Calculated properties

With r2SCAN+rVV10 with HSE06 band edges, we obtain for interstitial Sn in BaSnS3 (Pnma) (remark: further charges may be stable) a relaxation energy (hole capture at charge 0) of 0.43 eV and an emission width at 300 K (hole capture at charge 0) of 0.36 eV.
With HSE, we obtain for an Al_i center in Al7GaO12 (R-3) (remark: further charges may be stable) a relaxation energy (hole capture at charge +2) of 2.65 eV, a mean phonon energy (hole capture at charge +2) of 53 meV, a lower bound on the Huang Rhys factor (hole capture at charge +2) of 50.2, a classical barrier to nonradiative capture (hole capture at charge +2) of 1.01 eV and an emission peak if radiative (hole capture at charge +2) of 3.27 eV.
Calculations on an O_i center in NiBaO2 (Cmcm) with r2SCAN with HSE06 band edges yield a relaxation energy (hole capture at charge -2) of 0.57 eV, a mean phonon energy (hole capture at charge -2) of 18 meV and a lower bound on the Huang Rhys factor (hole capture at charge -2) of 31.2.